First-principles data

[HSEsol] CdRh2In (Fm-3m): wavenumber of the lowest-lying optical phonon at the Brillouin zone centre (negative if imaginary) = 168.8 cm⁻¹
[r²SCAN+U] InNi₂BiO₆ (R3, No. 146): number of electrons in occupied 5s states per In atom = 0.5, DOS-weighted average of E − E_VBM over occupied In 5s states = -5.13 eV, number of electrons in occupied 5p states per In atom = 0.7, DOS-weighted average of E − E_VBM over occupied In 5p states = -3.74 eV, number of electrons in occupied 2p states per O atom = 5.0, DOS-weighted average of E − E_VBM over occupied O 2p states = -2.75 eV
[r²SCAN + SOC] hexagonal lanthanum(III) hydroxide (P6₃/m, No. 176), holes: Seebeck coefficient α for a doping density of 1e+18/cm³ at 900 K = 706 μV/K, Seebeck coefficient α for a doping density of 1e+19/cm³ at 900 K = 508 μV/K, Seebeck coefficient α for a doping density of 1e+20/cm³ at 900 K = 314 μV/K, Seebeck coefficient α for a doping density of 1e+21/cm³ at 900 K = 146 μV/K
[PET-MAD-S 1.6+D3(BJ) (machine-learned potential)] SnZrTe₄ (Cmc2₁, No. 36), two-dimensional crystal, layer count 1: formation energy from the elements = -0.6 eV/atom
[r²SCAN+rVV10 and r²SCAN] silver indium telluride (Pna2₁, No. 33) (remark: signs depend on the cell's orientation): piezo coefficient d15 = 5.8 pC/N, piezo coefficient d24 = 5.3 pC/N, piezo coefficient d31 = 2.0 pC/N, piezo coefficient d32 = 1.9 pC/N, piezo coefficient d33 = -3.1 pC/N
[r²SCAN] PbSc₂YN(100) (P4/mmm, No. 123): surface formation energy = 1.1 J m⁻²
[r²SCAN] Sc₈C₃OS₃ (R3̄m, No. 166): d_NN(Sc–C) = 2.30 Å, d_NN(Sc–O) = 2.35 Å, d_NN(Sc–S) = 2.59 Å
[r²SCAN + SOC] Al₄Sr₁₁BaO₁₆F₄ (P422, No. 89): VB spin splitting = 0.00 meV, spin splitting Δ_CB = 0.00 meV
[HSE06] SnCrAlO₆ (P4₂nm, No. 102): magnitude of the largest Cr magnetic moment within atomic spheres = 1.09 Bohr magnetons
[GFN1-xTB (tight binding)] Sn₂SiGe₅ (Cm, No. 8), (001) plane strained biaxially by +3%: cell volume per atom = 26 Å^3/atom
[PBEsol+DMFT] WTi2Si6 (C222), on the lattice of WMo2Si6: largest long-lived d-shell local moment in the paramagnetic state = 0.069 Bohr magnetons, maximum instantaneous local moment of a d shell = 1.641 Bohr magnetons, effective mass enhancement = 1.069
[r²SCAN] TaSi2 on Si(111), with segregated P: interfacial energy σ = 1.61 J m⁻²